CeLi₂In (space group P4/mmm, #123) was studied in MS0, where its unit cell volume (Z = 1) equals 81.36 Å³ and its volume per atom equals 20.34 Å³.
La₂Ru₃Rh (space group R3̄m, #166) was studied in DFT (PBEsol), where its unit cell volume (hexagonal axes) equals 329.4 Å³, its number of atoms in the cell equals 18 and its volume per atom equals 18.30 Å³.
LiBaOH (space group P4/nmm, #129) was studied in r²SCAN+D4, where its unit cell volume equals 115.7 Å³, its number of atoms in the cell equals 8 and its volume per atom equals 14.47 Å³.
KGaO₂ (potassium metagallate) (space group R3̄m, #166) was studied in r²SCAN+rVV10, where its unit cell volume (hexagonal axes, 12 atoms) equals 143.2 Å³.
Within HSE06 hybrid DFT, TiSn₂O₆ (space group P3̄1m, #162) is found to have a unit cell volume of 100.5 Å³ and a number of atoms in the cell of 9.
Within r²SCAN+U, KCuNiF₆ (space group P2/m, #10) is found to have a unit cell volume of 579.6 Å³ and a number of atoms in the cell of 45.
Within r²SCAN+SOC, ZrTiVN₄ (space group Cmc2₁, #36) is found to have a unit cell volume of 282.0 Å³, a number of atoms in the cell of 28 and a volume per atom of 10.07 Å³.
Within r²SCAN+U, Na3Fe(PO4)2 (space group C2/c) is found to have a unit cell volume (56 atoms) of 631.1 Å³.
Within r2SCAN meta-GGA, Zr5TiNi6BAs5 (space group P21/m) is found to have a unit cell volume of 524.9 Å³, a number of formula units Z of 2 and a volume per atom of 14.58 Å³.
Within r2SCAN meta-GGA, WVC (space group P3m1, #156) is found to have a unit cell volume (3 atoms) of 34.92 Å³.
Within r2SCAN meta-GGA, WIr (space group P4/mmm, #123) is found to have a unit cell volume of 29.76 Å³, a number of formula units Z of 1 and a volume per atom of 14.88 Å³.
Within r2SCAN meta-GGA, CsCdHgGaSe₄ (space group C2, #5) is found to have a unit cell volume of 512.0 Å³, a number of formula units Z of 2 and a volume per atom of 32.00 Å³.
Within HSE06 hybrid DFT, TiSb₃P (space group Pm, #6) is found to have a unit cell volume of 117.7 Å³ and a number of atoms in the cell of 5.
GeSe₂ (germanium(IV) selenide) (space group I4̄2d, #122) was studied in DFT (PBE), where its unit cell volume equals 352.3 Å³ and its number of atoms in the cell equals 12.
CdSnMgO3 (space group P4mm) was studied in PBE+D3(BJ), where its unit cell volume equals 169.5 Å³, its number of atoms in the cell equals 12 and its volume per atom equals 14.13 Å³.
Within WC, ZnSnCl₆ (space group P312, #149) is found to have a unit cell volume (8 atoms) of 176.4 Å³ and a volume per atom of 22.05 Å³.
K₂AgF₄ (potassium tetrafluoroargentate(II)) (space group Cmmm, #65) was studied in r²SCAN+D3(BJ) (remark: doubtful: it relaxed to a cell whose proportions differ from the given one's by over 8%), where its unit cell volume equals 250.5 Å³ and its number of atoms in the cell equals 14.
Ba₂ZnBr₄F₂ (space group P4̄m2, #115) was studied in r2SCAN meta-GGA, where its unit cell volume (9 atoms) equals 244.3 Å³.
HfZr₃S₈ (space group I4̄2m, #121) was studied in GFN1-xTB (tight binding), where its unit cell volume equals 505.0 Å³ and its number of atoms in the cell equals 24.
Nb₃WAl₂C₂ (space group P3m1, #156) was studied in r2SCAN meta-GGA, where its unit cell volume (8 atoms) equals 113.5 Å³.
Within PET-OMat-S (machine-learned potential), NbOTe (space group Cmmm, #65) is found to have a unit cell volume of 230.3 Å³ and a number of atoms in the cell of 12.
Within DFT (PBEsol), CeTe3 (space group Cmcm) is found to have a unit cell volume of 478.4 Å³ and a number of formula units Z of 4.
Within r²SCAN+rVV10, La2CCl (space group R-3m) is found to have a unit cell volume (hexagonal axes, 12 atoms) of 279.8 Å³.
LaLuGa2O6 (space group R32) was studied in r2SCAN meta-GGA, where its unit cell volume (hexagonal axes) equals 338.7 Å³ and its number of formula units Z equals 3.
LuNi₇O₁₂ (space group Im3̄, #204) was studied in DFT (PBEsol) (remark: doubtful), where its unit cell volume equals 354.9 Å³, its number of formula units Z equals 2 and its volume per atom equals 8.873 Å³.
Ca₃SnO₅ (space group I4/mcm, #140) was studied in r2SCAN meta-GGA, where its unit cell volume equals 503.4 Å³ and its number of atoms in the cell equals 36.
TaNbN2 (space group P-6) was studied in DFT (PBE), where its unit cell volume (12 atoms) equals 137.7 Å³.
Within SevenNet-l3i5 (machine-learned potential), Ni₃Cu (space group P4/mmm, #123) is found to have a unit cell volume (4 atoms) of 43.88 Å³ and a volume per atom of 10.97 Å³.
Within r2SCAN meta-GGA, MnFeSb (space group F-43m) is found to have a unit cell volume (12 atoms) of 217.3 Å³ and a volume per atom of 18.11 Å³.
CsRb3H4 (space group Pm-3m) was studied in r2SCAN meta-GGA, where its unit cell volume (8 atoms) equals 228.8 Å³.
Within DFT (PBEsol), Ce₂LaO₃ (space group P3̄m1, #164) is found to have a unit cell volume of 92.31 Å³ and a number of formula units Z of 1.
Within DFT (PBE), Au₂Ga₂S₃Se (space group Pm, #6) is found to have a unit cell volume of 155.5 Å³ and a number of atoms in the cell of 8.